First-principles data

crystal	space group	method	remark	result
Sb$_3$SeS$_3$	P$\bar{1}$	HSE06+SOC	-	σ$_3$/τ (undoped, 300 K) 11 ×10¹⁸ per Ω m s; σ$_3$/τ (undoped, 600 K) 11 ×10¹⁸ per Ω m s; σ$_3$/τ (undoped, 900 K) 11 ×10¹⁸ per Ω m s
chalcopyrite copper gallium telluride	-	r2SCAN+SOC	The undoped crystal's own electrons and holes change the coefficient by 10 μV/K or more up to 10¹⁹ per cm³ at 900 K, and the second set's often at heavier doping and lower temperature too. Those values hang on the gap, and on giving electrons and holes the same relaxation time. r2SCAN usually makes a gap too narrow. HSE06 gives these bands a gap of 1.18 eV	600 K conductivity-to-relaxation-time ratio (undoped) 0.0072 ×10¹⁸ per Ω m s; 900 K conductivity-to-relaxation-time ratio (undoped) 0.12 ×10¹⁸ per Ω m s
hafnium trisulfide	Cmcm	r2SCAN+SOC	The undoped crystal's own electrons and holes change the coefficient by 10 μV/K or more up to 10¹⁸ per cm³ at 900 K, and the second set's often at heavier doping and lower temperature too. Those values hang on the gap, and on giving electrons and holes the same relaxation time. r2SCAN usually makes a gap too narrow. HSE06 gives these bands a gap of 1.79 eV	σ$_{aa}$/τ at zero doping and T = 600 K 2.3e-05 ×10¹⁸ per Ω m s; σ$_{aa}$/τ at zero doping and T = 900 K 0.0031 ×10¹⁸ per Ω m s; undoped electrical conductivity over relaxation time along the b axis at 600 K 3.9e-06 ×10¹⁸ per Ω m s; undoped electrical conductivity over relaxation time along the b axis at 900 K 0.00032 ×10¹⁸ per Ω m s; ratio of c-axis electrical conductivity to relaxation time at 600 K without doping 7.3e-05 ×10¹⁸ per Ω m s; ratio of c-axis electrical conductivity to relaxation time at 900 K without doping 0.0083 ×10¹⁸ per Ω m s
germanium disulfide	P4$_2$/nmc	r2SCAN+SOC	-	σ$_{aa}$/τ at zero doping and T = 900 K 0.0012 ×10¹⁸ per Ω m s; ratio of c-axis electrical conductivity to relaxation time at 900 K without doping 0.00056 ×10¹⁸ per Ω m s
BaSrGe	Pnma	r2SCAN+SOC	The undoped crystal's own electrons and holes change the coefficient by 10 μV/K or more up to 10¹⁸ per cm³ at 300 K, up to 10¹⁹ at 600 K and up to 10²⁰ at 900 K, and the second set's often at heavier doping and lower temperature too. Those values, of which some even have their sign reversed, hang on the gap, and on giving electrons and holes the same relaxation time. r2SCAN usually makes a gap too narrow. HSE06 gives these bands a gap of 0.36 eV	300 K conductivity-to-relaxation-time ratio (undoped) 0.030 ×10¹⁸ per Ω m s; 600 K conductivity-to-relaxation-time ratio (undoped) 0.46 ×10¹⁸ per Ω m s; 900 K conductivity-to-relaxation-time ratio (undoped) 1.4 ×10¹⁸ per Ω m s
Ag2HgSiS4	I-42m	HSE06+SOC	-	σ$_{aa}$/τ at zero doping and T = 900 K 0.00071 ×10¹⁸ per Ω m s; ratio of c-axis electrical conductivity to relaxation time at 900 K without doping 0.00038 ×10¹⁸ per Ω m s
Ag$_3$PSe$_4$	I$\bar{4}$2m	r2SCAN+SOC	The undoped crystal's own electrons and holes change the coefficient by 10 μV/K or more up to 10¹⁸ per cm³ at 600 K and up to 10¹⁹ at 900 K, and the second set's often at heavier doping and lower temperature too. Those values, of which some even have their sign reversed, hang on the gap, and on giving electrons and holes the same relaxation time. r2SCAN usually makes a gap too narrow. HSE06 gives these bands a gap of 1.29 eV	600 K conductivity-to-relaxation-time ratio (undoped) 0.016 ×10¹⁸ per Ω m s; 900 K conductivity-to-relaxation-time ratio (undoped) 0.22 ×10¹⁸ per Ω m s
Ba$_2$ZnN$_2$	I4/mmm	HSE06+SOC	-	600 K conductivity-to-relaxation-time ratio (undoped) 6.1e-05 ×10¹⁸ per Ω m s; 900 K conductivity-to-relaxation-time ratio (undoped) 0.0067 ×10¹⁸ per Ω m s
K$_5$AuP$_2$	P6$_3$/mmc	HSE06+SOC	-	900 K conductivity-to-relaxation-time ratio (undoped) 0.0085 ×10¹⁸ per Ω m s
AgCuTiTe$_3$	C2/m	r2SCAN+SOC	The undoped crystal's own electrons and holes change the coefficient by 10 μV/K or more up to 10¹⁹ per cm³ at 300 K, up to 10²⁰ at 600 K and up to 10²⁰ at 900 K, and the second set's often at heavier doping and lower temperature too. Those values hang on the gap, and on giving electrons and holes the same relaxation time. r2SCAN usually makes a gap too narrow. HSE06 gives these bands a gap of 0.46 eV	300 K conductivity-to-relaxation-time ratio (undoped) 0.51 ×10¹⁸ per Ω m s; 600 K conductivity-to-relaxation-time ratio (undoped) 3.2 ×10¹⁸ per Ω m s; 900 K conductivity-to-relaxation-time ratio (undoped) 6.8 ×10¹⁸ per Ω m s
Ge8Te7Se	R3m	HSE06+SOC	-	σ$_{aa}$/τ at zero doping and T = 300 K 8.7e-05 ×10¹⁸ per Ω m s; σ$_{aa}$/τ at zero doping and T = 600 K 0.041 ×10¹⁸ per Ω m s; σ$_{aa}$/τ at zero doping and T = 900 K 0.46 ×10¹⁸ per Ω m s; ratio of c-axis electrical conductivity to relaxation time at 300 K without doping 0.00015 ×10¹⁸ per Ω m s; ratio of c-axis electrical conductivity to relaxation time at 600 K without doping 0.052 ×10¹⁸ per Ω m s; ratio of c-axis electrical conductivity to relaxation time at 900 K without doping 0.48 ×10¹⁸ per Ω m s
Ca$_2$VN$_3$	C2/c	r2SCAN+SOC	-	relaxation-time-normalized electrical conductivity of the undoped crystal along its most conductive axis at 900 K 0.00010 ×10¹⁸ per Ω m s; undoped electrical conductivity normalised by relaxation time τ (second principal axis, 900 K) 3.2e-05 ×10¹⁸ per Ω m s; σ$_3$/τ (undoped, 900 K) 1.9e-05 ×10¹⁸ per Ω m s
Sc$_2$TeSe$_2$	Immm	r2SCAN+SOC	The undoped crystal's own electrons and holes change the coefficient by 10 μV/K or more up to 10¹⁸ per cm³ at 900 K, and the second set's often at heavier doping and lower temperature too. Those values hang on the gap, and on giving electrons and holes the same relaxation time. r2SCAN usually makes a gap too narrow. HSE06 gives these bands a gap of 1.16 eV	600 K conductivity-to-relaxation-time ratio (undoped) 0.0030 ×10¹⁸ per Ω m s; 900 K conductivity-to-relaxation-time ratio (undoped) 0.068 ×10¹⁸ per Ω m s
Li$_4$SrP$_2$	R$\bar{3}$m	HSE06+SOC	-	900 K conductivity-to-relaxation-time ratio (undoped) 0.00046 ×10¹⁸ per Ω m s
ZnSnSbAs	Cc	r2SCAN+SOC	The undoped crystal's own electrons and holes change the coefficient by 10 μV/K or more up to 10¹⁸ per cm³ at 300 K, up to 10¹⁹ at 600 K and up to 10¹⁹ at 900 K, and the second set's often at heavier doping and lower temperature too. Those values, of which some even have their sign reversed, hang on the gap, and on giving electrons and holes the same relaxation time. r2SCAN usually makes a gap too narrow. HSE06 gives these bands a gap of 0.45 eV	300 K conductivity-to-relaxation-time ratio (undoped) 0.090 ×10¹⁸ per Ω m s; 600 K conductivity-to-relaxation-time ratio (undoped) 0.52 ×10¹⁸ per Ω m s; 900 K conductivity-to-relaxation-time ratio (undoped) 1.4 ×10¹⁸ per Ω m s
Sr$_2$Zn$_2$Sb$_2$O	P6$_3$/mmc	r2SCAN+SOC	The undoped crystal's own electrons and holes change the coefficient by 10 μV/K or more up to 10¹⁸ per cm³ at 900 K, and the second set's often at heavier doping and lower temperature too. Those values hang on the gap, and on giving electrons and holes the same relaxation time. r2SCAN usually makes a gap too narrow. HSE06 gives these bands a gap of 0.94 eV	600 K conductivity-to-relaxation-time ratio (undoped) 0.0053 ×10¹⁸ per Ω m s; 900 K conductivity-to-relaxation-time ratio (undoped) 0.097 ×10¹⁸ per Ω m s